Simulation summary

1. wurtsalt ZnZrN$_2$: r2SCAN meta-GGA unit cell volume (4 atoms) 49.12 Å³
2. orthorhombic Al1 B7 P8 (Pmm2): r2SCAN+D3(BJ) unit cell volume 270.7 Å³, number of atoms in the cell 16
3. tetragonal Cu1 Ga1 S4 Zn2 (I$\bar{4}$2m): DFT (PBEsol) unit cell volume 300.2 Å³, number of formula units Z 2
4. cubic B6 Co9 Fe12 Ga2 (Fm$\bar{3}$m): DFT (PBE) unit cell volume (116 atoms) 1175 Å³, volume per atom 10.13 Å³